Computed values

In2Ga2Al in P4/mbm, tetragonal | r²SCAN | free-carrier plasma energy without interband screening 8.48 eV | lowest of the three principal unscreened plasma energies 8.26 eV | lowest plasmon frequency 12.52 eV | plasmonic quality factor −ε_1/ε_2 at 633 nm 1.9 | solar absorptance of an opaque sample 11 % | fraction of daylight transmitted by a 10-nm-thick film 11 %
CaIrAs in Cmcm, orthorhombic | r²SCAN | C44 41.7 GPa | C55 65.0 GPa | C66 63.5 GPa
Ca2PdAu3Cd2 in P3m1, trigonal | r²SCAN | DOS within ~0.2 eV of E_F 0.357 states/eV per atom | Voigt–Reuss–Hill shear modulus 23.22 GPa | isotropic Young's modulus in the Voigt–Reuss–Hill (VRH) scheme 63.23 GPa | C11 113.3 GPa | C12 74.98 GPa | C13 52.74 GPa
Fe2NiCu in Pmmm, orthorhombic | r²SCAN | C11 338 GPa | C12 139 GPa | C13 59.2 GPa | C22 271 GPa | C23 131 GPa | C33 355 GPa
SrCu3Zn in Imma, orthorhombic | r²SCAN | computed E_g 0.00 eV
orthorhombic perovskite calcium zirconate, (001) facet, film thickness 8.3 Å | HSE | conduction band minimum below the vacuum level 1.57 eV
Ni15GaAl4 in P4/mmm, tetragonal | r²SCAN | intraband plasma frequency 3.99 eV | rms electron group velocity at E_F 3.69 ×10⁵ m/s | interconnect figure of merit ρλ 12.8 ×10⁻¹⁶ Ω m² | minimum plasma frequency 3.71 eV | largest principal value of ω_p 4.12 eV | resistivity–mean free path product along the best axis 12.1 ×10⁻¹⁶ Ω m²
W5Ru3 in Cmmm | GGA-PBEsol | cell volume per atom 14.9 Å³ per atom
TiBi in P63/mmc, hexagonal, (10-10) facet, Bi termination above 2 Ti | r²SCAN | work function Φ 4.38 eV
C14H10Cl3NO4 in C2, monoclinic | HSE | computed E_g 4.16 eV
Na2MgCl4 in Pbam, orthorhombic, at 300 kelvin | r²SCAN | phononic part of the thermal conductivity 1.3 W m⁻¹ K⁻¹ | isotopically pure lattice thermal conductivity 1.3 W m⁻¹ K⁻¹ | lattice thermal conductivity at a grain size of 100 nm 1.2 W m⁻¹ K⁻¹ | thermal diffusivity of the lattice 0.76 mm²/s | volumetric heat capacity at constant volume 1.76 MJ/(m³ K) | heat-capacity-weighted anharmonic phonon linewidth as a percentage of frequency 6.1
Pd7AlGe2 in I4/mmm, tetragonal | r²SCAN | interband ε_2 averaged over 800–2500 nm 41
Ni2Cu2Ga in C2/m, monoclinic | r²SCAN | energy width ΔE of the hyperbolic window 0.00 eV | interband ε_2 averaged over 800–2500 nm 21
InBAl4P2Sb4 in Pmm2, orthorhombic, SL with (m, n) = (2, 2) | r²SCAN | DOS within ~0.4 eV of E_F 0.067 states/eV per atom
Mn2Ti2F15 in P21, monoclinic | r²SCAN+U+rVV10 (remark: the magnetic order is undecided) | largest atom-resolved magnetic moment 3.26 μ_B | μ_0M_s 0.29 T | energy gain of the FM state over the most stable alternative spin configuration 0.0 meV per magnetic atom
Sr2NdBiO6 in P21/c | r²SCAN (remark: without LO-TO splitting) | top zone-centre optical mode 644 1/cm